Computed values

Fe5RhPt2 (space group P3m1) / DFT (PBEsol) / unit-cell volume: 103.4 Å³ / number of atoms in the cell: 8